Measurements on WS2 (P63/mmc) find a bulk modulus of 61 GPa. Calculations on rhombohedral tungsten disulfide with DFT (LDA) yield a bulk elastic modulus of 72 GPa.
Calculations on kotulskite (palladium monotelluride) (P6_3/mmc, #194) ((0001) biaxial strain, ε∥ = +1.5%, ε⊥ = 0) with DFT (LDA) yield a DOS within ~0.2 eV of EF of 0.508 states/eV per atom, an avg. Fermi velocity vF of 5.868 10⁵ m/s, an energy difference ΔE with respect to the unstrained lattice of 7.394 meV/atom and an average in-plane stress (tensile positive) of 3.955 GPa.